Calculated properties

Within HSE06 with spin–orbit coupling, conduction-band electrons in Bi<sub>2</sub>O<sub>4</sub>Zn (space group #12) is found to have a thermopower at 900 K for a doping level of 1e+18 cm⁻³ of -614 uV/K, a thermopower at 900 K for a doping level of 1e+19 cm⁻³ of -416 uV/K, a thermopower at 900 K for a doping level of 1e+20 cm⁻³ of -226 uV/K and a thermopower at 900 K for a doping level of 1e+21 cm⁻³ of -84 uV/K.
Within HSE06 with spin–orbit coupling, holes in InGa2F9 (space group P321) (remark: The holes are so heavy that they may hop rather than move in bands, which the calculation assumes) is found to have a thermopower at 900 K for a doping level of 1e+18 cm⁻³ of 901 uV/K, a thermopower at 900 K for a doping level of 1e+19 cm⁻³ of 703 uV/K, a thermopower at 900 K for a doping level of 1e+20 cm⁻³ of 505 uV/K and a thermopower at 900 K for a doping level of 1e+21 cm⁻³ of 308 uV/K.
Within r2SCAN with spin–orbit coupling, holes in zirconyl fluoride (space group #29) is found to have a thermopower at 900 K for a doping level of 1e+18 cm⁻³ of 792 uV/K, a thermopower at 900 K for a doping level of 1e+19 cm⁻³ of 594 uV/K, a thermopower at 900 K for a doping level of 1e+20 cm⁻³ of 396 uV/K and a thermopower at 900 K for a doping level of 1e+21 cm⁻³ of 204 uV/K.
Holes in alpha-RbN3 (space group I4/mcm) was studied in HSE06 with spin–orbit coupling, where its thermopower at 900 K for a doping level of 1e+18 cm⁻³ equals 805 uV/K, its thermopower at 900 K for a doping level of 1e+19 cm⁻³ equals 607 uV/K, its thermopower at 900 K for a doping level of 1e+20 cm⁻³ equals 409 uV/K and its thermopower at 900 K for a doping level of 1e+21 cm⁻³ equals 218 uV/K.
Within r2SCAN with spin–orbit coupling, conduction-band electrons in InO<sub>6</sub>WY (space group #102) is found to have a thermopower at 900 K for a doping level of 1e+18 cm⁻³ of -764 uV/K, a thermopower at 900 K for a doping level of 1e+19 cm⁻³ of -566 uV/K, a thermopower at 900 K for a doping level of 1e+20 cm⁻³ of -367 uV/K and a thermopower at 900 K for a doping level of 1e+21 cm⁻³ of -168 uV/K.
Within HSE06 with spin–orbit coupling, electrons in Cs(NH3)NH2 (space group Pnma) is found to have a thermopower at 900 K for a doping level of 1e+18 cm⁻³ of -528 uV/K, a thermopower at 900 K for a doping level of 1e+19 cm⁻³ of -332 uV/K and a thermopower at 900 K for a doping level of 1e+20 cm⁻³ of -151 uV/K.
Within HSE06 with spin–orbit coupling, electrons in Lu4Hf3O12 (space group P-1) is found to have a thermopower at 900 K for a doping level of 1e+18 cm⁻³ of -694 uV/K, a thermopower at 900 K for a doping level of 1e+19 cm⁻³ of -496 uV/K, a thermopower at 900 K for a doping level of 1e+20 cm⁻³ of -302 uV/K and a thermopower at 900 K for a doping level of 1e+21 cm⁻³ of -125 uV/K.
Holes in Sr<sub>2</sub>Sn(Se<sub>4</sub>)(OH)<sub>6</sub>·6H<sub>2</sub>O (space group #2) was studied in r2SCAN with spin–orbit coupling (remark: The undoped crystal's own electrons and holes change the coefficient by 10 μV/K or more up to 10¹⁸ per cm³ at 600 K and up to 10¹⁹ at 900 K, and the second set's often at heavier doping and lower temperature too. Those values, of which some even have their sign reversed, hang on the gap, and on giving electrons and holes the same relaxation time. r2SCAN usually makes a gap too narrow. HSE06 gives these bands a gap of 1.45 eV), where its thermopower at 900 K for a doping level of 1e+18 cm⁻³ equals -318 uV/K, its thermopower at 900 K for a doping level of 1e+19 cm⁻³ equals 310 uV/K, its thermopower at 900 K for a doping level of 1e+20 cm⁻³ equals 329 uV/K and its thermopower at 900 K for a doping level of 1e+21 cm⁻³ equals 126 uV/K.
Conduction-band electrons in Be<sub>2</sub>CuGaTe<sub>4</sub> (space group #121) was studied in r2SCAN with spin–orbit coupling (remark: The undoped crystal's own electrons and holes change the coefficient by 10 μV/K or more up to 10¹⁸ per cm³ at 900 K, and the second set's often at heavier doping and lower temperature too. Those values hang on the gap, and on giving electrons and holes the same relaxation time. r2SCAN usually makes a gap too narrow. HSE06 gives these bands a gap of 1.37 eV), where its thermopower at 900 K for a doping level of 1e+18 cm⁻³ equals -493 uV/K, its thermopower at 900 K for a doping level of 1e+19 cm⁻³ equals -328 uV/K and its thermopower at 900 K for a doping level of 1e+20 cm⁻³ equals -160 uV/K.
Holes in SrZnO2 (space group Pna21) was studied in HSE06 with spin–orbit coupling (remark: The holes are so heavy that they may hop rather than move in bands, which the calculation assumes), where its thermopower at 900 K for a doping level of 1e+18 cm⁻³ equals 888 uV/K, its thermopower at 900 K for a doping level of 1e+19 cm⁻³ equals 690 uV/K, its thermopower at 900 K for a doping level of 1e+20 cm⁻³ equals 491 uV/K and its thermopower at 900 K for a doping level of 1e+21 cm⁻³ equals 292 uV/K.
Within r2SCAN with spin–orbit coupling, conduction-band electrons in lanthanum titanium oxynitride (space group #24) is found to have a thermopower at 900 K for a doping level of 1e+18 cm⁻³ of -770 uV/K, a thermopower at 900 K for a doping level of 1e+19 cm⁻³ of -572 uV/K, a thermopower at 900 K for a doping level of 1e+20 cm⁻³ of -375 uV/K and a thermopower at 900 K for a doping level of 1e+21 cm⁻³ of -186 uV/K.
Holes in Sr3Hf2O7 (space group Ccce) was studied in r2SCAN with spin–orbit coupling, where its thermopower at 900 K for a doping level of 1e+18 cm⁻³ equals 836 uV/K, its thermopower at 900 K for a doping level of 1e+19 cm⁻³ equals 638 uV/K, its thermopower at 900 K for a doping level of 1e+20 cm⁻³ equals 441 uV/K and its thermopower at 900 K for a doping level of 1e+21 cm⁻³ equals 249 uV/K.